First-principles data

r2SCAN0 gives B2 zirconium cobalt (space group #221) a unit-cell volume of 34.42 Å³ and a number of formula units Z of 1.

BEEF-vdW predicts that TaNb$_{2}$SiC$_{4}$ (space group #156) has a unit-cell volume (Z = 1) of 106.6 Å³.

HSE12s predicts that CaNiZnSi$_{2}$ (space group #119) has a unit-cell volume (Z = 2) of 163.2 Å³.

GGA-PBEsol predicts that PbZrO$_{3}$ (lead zirconate) (space group #11) has a unit-cell volume (Z = 2) of 137.0 Å³ and a volume per atom of 13.70 Å³.

GGA-PBEsol predicts that TaMo$_{2}$ (space group #65) has a unit-cell volume (12 atoms) of 192.2 Å³.

AM05 gives WMnFeGa (space group P-43m) a unit-cell volume of 195.9 Å³ and a number of atoms in the cell of 16.

PET-OMAD-S (machine-learned potential) predicts that Hg$_{2}$V$_{2}$O$_{7}$ (space group #12) has a unit-cell volume of 319.4 Å³ and a number of atoms in the cell of 22.

r²SCAN predicts that OsSi2AsP3 (space group Cmc21) has a unit-cell volume of 475.7 Å³ and a number of atoms in the cell of 28.

GGA-PBEsol gives Sc$_{15}$VRu$_{8}$OsPt$_{7}$ (space group #160) a unit-cell volume (hexagonal axes) of 1553 Å³ and a number of atoms in the cell of 96.

HSE gives Zn2Al (space group Cmcm) a unit-cell volume (12 atoms) of 196.4 Å³.

PET-OMAD-S+D3(BJ) (machine-learned potential) predicts that MoSeTe (space group P-3m1) has a unit-cell volume (Z = 2) of 124.4 Å³.

r2SCAN+SOC gives W$_{3}$In (space group #123) a unit-cell volume of 68.35 Å³, a number of formula units Z of 1 and a volume per atom of 17.09 Å³.